First-principles data

rev-vdW-DF2+SOC gives VTe2 (P63mc) a density of states within about 0.2 eV of the Fermi level of 0.668 states/eV per atom, a largest spin moment on one atom of 0.806 μB and a largest orbital moment on one atom, in size of 0.015 μB.

r2SCAN + SOC predicts that LiAuI6 (P-1) has a valence spin splitting of 0.00 meV, a valence spin splitting coefficient α of 0.00 eV Å, a conduction spin splitting of 0.00 meV and a conduction spin splitting coefficient α of 0.00 eV Å.